{"formula": "CsCl-type TiRu", "xc": "DFT-LDA", "conventional cell volume (2 atoms) [Å³]": 27.78}
{"formula": "barium strontium indium phosphide (Ba₂SrIn₂P₄)", "sg": "C2/m, #12", "xc": "PET-MAD-S 1.6 (machine-learned potential)", "volume of the unit cell [Å³]": 508.2, "number of formula units Z": 2}